Simulation summary

crystal	method	result
Pa-3 PdSb2(100) on I41/amd TbVO4(110)	r2SCAN+rVV10	shortest nearest-neighbor distance across the interface 2.22 Å; interfacial dipole -0.15 eV
Pnma TiSi(001) on Pnnm FeP2(010)	r2SCAN+rVV10	shortest nearest-neighbor distance across the interface 2.26 Å; interfacial dipole -1.22 eV
hexagonal BN (0001) grown on AgLaOS (001)	r2SCAN+rVV10	shortest nearest-neighbor distance across the interface 2.57 Å
Nb₄AlC₃ (0001) grown on RbF (100)	r2SCAN+rVV10	shortest nearest-neighbor distance across the interface 1.77 Å; interfacial dipole 3.66 eV
AlB2-type YSi₂ (11-20) grown on Cu₂ZnSiS₄ (010)	r2SCAN+rVV10	shortest nearest-neighbor distance across the interface 2.29 Å; interfacial dipole -0.240 eV
Fm-3m TiN(100) on R-3m SrCN2(01-12)	r2SCAN+rVV10	shortest nearest-neighbor distance across the interface 2.22 Å; interfacial dipole 0.95 eV
NbAs₂ (20-1) grown on InGaP₂ (100) [zincblende (110)]	r2SCAN+rVV10	shortest nearest-neighbor distance across the interface 2.29 Å; interfacial dipole 0.53 eV
PtSi (011) grown on Sr₂NBr (0001)	r2SCAN+rVV10	shortest nearest-neighbor distance across the interface 2.50 Å; interfacial dipole 0.64 eV
TiN (100) grown on Ca₂PI (10-14)	r2SCAN+rVV10	shortest nearest-neighbor distance across the interface 2.59 Å; interfacial dipole -0.0597 eV
ZrRu (110) grown on RbIO₃ (11-20)	r2SCAN+rVV10	shortest nearest-neighbor distance across the interface 2.05 Å; interfacial dipole 1.21 eV
TaN (10-11) (P-6m2) grown on In₆S₇ (001)	r2SCAN+rVV10	shortest nearest-neighbor distance across the interface 2.40 Å; interfacial dipole -0.84 eV
tetragonal MoO₂ (101) grown on GeSb₂Te₄ (0001)	r2SCAN+rVV10	shortest nearest-neighbor distance across the interface 2.80 Å
Tl (10-10) grown on SrS₂ (112)	r2SCAN+rVV10	shortest nearest-neighbor distance across the interface 2.96 Å; interfacial dipole 0.50 eV
TiSi (001) grown on CdTe (110)	r2SCAN+rVV10	shortest nearest-neighbor distance across the interface 2.70 Å; interfacial dipole -0.65 eV
Fm-3m Au(110) on I-43d Sc4C3(110)	r2SCAN+rVV10	shortest nearest-neighbor distance across the interface 2.15 Å; interfacial dipole 1.89 eV
ScPt₃ (110) grown on TaP (001)	r2SCAN+rVV10	shortest nearest-neighbor distance across the interface 2.41 Å